| Formula | Symmetry | Functional | Computed band-gap energy [eV] |
|---|---|---|---|
| In₂RuO₆ | P2₁2₁2₁ | HSE | 1.53 |